First-principles data

At the r²SCAN+rVV10 shifted to the HSE06 gap level, rhombohedral CsNbBr3Cl3 [R3m] shows a calculated excess of the optical onset over the energy gap of 0.06 eV, an optical absorption edge at 10 μm⁻¹ (direct transitions only) of 2.70 eV, a direct-transition absorption coefficient α(589 nm) of 0.00 per μm and a η_max of an ideal 0.5 μm thick solar cell (direct transitions only) of 11.5 %.